{"compound": "OsV", "space_group": "Pm-3m, #221", "method": "r2SCAN", "cell volume (Z = 1) [Å³]": 27.26, "volume per atom [Å³]": 13.63}
{"compound": "CrNb2Ba3O9", "space_group": "P-3m1, #164", "method": "PBE+U", "cell volume [Å³]": 206.8, "number of atoms in the cell": 15, "volume per atom [Å³]": 13.79}
{"compound": "TiHf3O8", "space_group": "P4/mmm, #123", "method": "PBE", "cell volume (12 atoms) [Å³]": 127.9, "volume per atom [Å³]": 10.66}
{"compound": "TiSHBr", "space_group": "R3m, #160", "method": "rVV10", "cell volume (hexagonal axes, Z = 3) [Å³]": 193.5}
{"compound": "WCu3Se5", "space_group": "C2, #5", "method": "r2SCAN+rVV10", "cell volume [Å³]": 821.5, "number of formula units Z": 4, "volume per atom [Å³]": 22.82}
{"compound": "AgCuBeSiTe4", "space_group": "P2", "method": "HSE06+D3", "cell volume [Å³]": 403.4, "number of formula units Z": 2, "volume per atom [Å³]": 25.21}
{"compound": "Bi4Te2S", "space_group": "R-3m, #166", "method": "LDA", "cell volume (hexagonal axes) [Å³]": 655.4, "number of atoms in the cell": 21}
{"compound": "diplatinum silicide (Pt2Si)", "space_group": "Pnma, #62", "method": "SevenNet-l3i5 (machine-learned potential)", "cell volume (12 atoms) [Å³]": 181.3}
{"compound": "tetragonal TlSe", "space_group": "I4/mcm", "method": "PBE", "cell volume (Z = 8) [Å³]": 487.2}
{"compound": "La5Nd3O12", "space_group": "P3m1", "method": "HSE06", "cell volume (20 atoms) [Å³]": 319.6, "volume per atom [Å³]": 15.98}
{"compound": "Fe3NiO4", "space_group": "Pm-3m", "method": "SevenNet-l3i5 (machine-learned potential)", "cell volume [Å³]": 83.26, "number of formula units Z": 1}
{"compound": "Bi2PtPd", "space_group": "Cmcm, #63", "method": "r2SCAN", "cell volume [Å³]": 352.3, "number of formula units Z": 4, "volume per atom [Å³]": 22.02}
{"compound": "Y4N3", "space_group": "Pm-3m, #221", "method": "LAK", "cell volume (7 atoms) [Å³]": 121.0}
{"compound": "AuAgNi8", "space_group": "P2/m, #10", "method": "HSEsol", "remark": "doubtful: the cell isn't fully relaxed", "cell volume (10 atoms) [Å³]": 123.3, "volume per atom [Å³]": 12.33}
{"compound": "PtZrSe3Te", "space_group": "Cm, #8", "method": "PBE+D3(BJ)", "cell volume (Z = 2) [Å³]": 289.0, "volume per atom [Å³]": 24.09}
{"compound": "TiRu3", "space_group": "Pm-3m", "method": "LDA", "cell volume (Z = 1) [Å³]": 54.02, "volume per atom [Å³]": 13.51}
{"compound": "SnPd5", "space_group": "Cmmm, #65", "method": "SevenNet-0 (machine-learned potential)", "cell volume (12 atoms) [Å³]": 194.3}
{"compound": "2H-copper(I) aluminate", "method": "PBEsol", "cell volume (8 atoms) [Å³]": 80.19}
{"compound": "PoSe", "space_group": "P4/mmm", "method": "r2SCAN", "cell volume (Z = 1) [Å³]": 61.20, "volume per atom [Å³]": 30.60}
{"compound": "Ga2Ni2NbTa", "space_group": "P-4m2, #115", "method": "r2SCAN", "cell volume (6 atoms) [Å³]": 92.80}
{"compound": "NiGe4", "space_group": "P4/nbm, #125", "method": "r2SCAN", "remark": "doubtful", "cell volume (10 atoms) [Å³]": 170.8}
{"compound": "SnMgK2Te4", "space_group": "I-42m, #121", "method": "HSE06", "cell volume (Z = 2) [Å³]": 560.5}
{"compound": "Co3Cr", "space_group": "Pm-3m, #221", "method": "MACE-MPA-0 (machine-learned potential)", "cell volume [Å³]": 43.82, "number of formula units Z": 1, "volume per atom [Å³]": 10.95}
{"compound": "PbGe8C", "space_group": "R3m, #160", "method": "SCAN+rVV10", "cell volume (hexagonal axes) [Å³]": 656.7, "number of atoms in the cell": 30}